Simulation summary

Crystal & Symmetry & System & Theory & Result & observed \\
\hline
Ag₂GeS₃ & Cmc2₁ & - & r2SCAN & static permittivity 10.3 & - \\
CsCl-type ruthenium monoaluminide & - & +1.6% uniaxial strain along [110] & SevenNet-l3i5 (machine-learned potential) & energy relative to the unstrained cell 1.650 meV/atom; uniaxial stress, positive in tension 2.430 GPa & - \\
Li2AuZn & F-43m & - & r2SCAN & density 7.85 g/cm³; cohesive energy 2.45 eV/atom; states at Fermi level 0.31 per eV per atom & - \\
CuRbBr₂ & I4/mcm & - & DD-r²SCANH with spin-orbit coupling & excess of the least direct gap over the band gap by DD-r2SCANH 0.42 eV & - \\
Mg₃CaO₄ & Pm3̄m & - & rigid-ion Morse (force field) & energy of mixing from CaO and MgO in the Fm-3m structure 140.5 meV/atom & - \\
CdSbAsO₆ & P312 & - & HSE06 & calculated least direct gap 4.09 eV & - \\
Al₂Ru₃Ge₃ & P1̄ & - & r2SCAN & volume 14.9 Å³ per atom & - \\
In2AlAsTe3 & Pm & - & HSE06 & net moment 0.00 μB per atom & - \\
ZrTaC₂ & P4/mmm & - & r2SCAN & resistivity at 300 K 20.5 μΩ cm & - \\
Ag₃Cu₂Os₂Y₁₂ & Immm & - & r2SCAN & volume 25.9 Å³ per atom & - \\
Ti₁₇O₂₄S₁₀ & C2 & - & r2SCAN & volume 14.9 Å³ per atom & - \\
IrAgO₂ & R3̄m & - & r²SCAN+rVV10 & volume 13.2 Å³ per atom & - \\
Mo₂CGe & P6̄m2 & - & PBEsol & elastic constant C13 181.2 GPa; elastic constant C33 494.4 GPa; elastic constant C44 202.1 GPa; Drude plasma energy (mean over directions) 4.117 eV; Drude plasma energy (in the basal plane) 3.608 eV; Drude plasma energy (along c) 4.980 eV & - \\
AlCu₃ & Pm3̄n & - & r2SCAN & density of states within about 0.2 eV of the Fermi level 0.259 states/eV per atom & - \\
zinc-blende cadmium(II) telluride & - & - & PBE+D3(BJ) & mean electron mass 0.06 electron masses & electron mass 0.1 m_e (zincblende, 300 K) \\
IrAc₃ & P3̄m1 & - & r2SCAN & energy of formation -0.44 eV per atom & - \\
Bi₃Ni₃Ti₂K & Imm2 & - & HSE06 & calculated band gap 0.43 eV & - \\
GaCuCl₄ & P4̄2c & - & r²SCAN+rVV10 & lowest optical vibration at Γ 50 cm⁻¹; highest vibration at Γ, with the longitudinal shift 387 cm⁻¹ & - \\
PdRb₄O₃ & Imma & - & r2SCAN & energy of formation -0.95 eV per atom & - \\
RhThC & P4₂/mmc & - & r2SCAN & energy of formation -0.54 eV per atom & - \\
fcc iridium & Fm3̄m & at 2.5 GPa & optB88-vdW & density of states within about 0.2 eV of the Fermi level 0.947 states/eV per atom; mean Fermi velocity 7.716 10⁵ m/s & - \\
FeCoBi₂O₆ & I4mm & double counting: following, kelvin: 600 & PBEsol+DMFT at 600 K & magnetic ions' share of the states at the poorer edge of the gap by DMFT, taken as 0 if there is no gap or a wide band sets it 0.0 % & - \\
VMoC2 & P63/mmc & - & r2SCAN & density 7.39 g/cm³; energy above competing phases 93 meV/atom; cohesive energy 6.67 eV/atom; states at Fermi level 0.42 per eV per atom & - \\
oxygen in a 7-micron silicon layer with a doping density of 5.5×10^14 cm^-3 & - & - & VASP (PBE, full mesh) & first level above the valence edge 0.900 eV; last level's depth under the conduction edge 0.254 eV; log10 of the dark current -19.2 A/cm² & - \\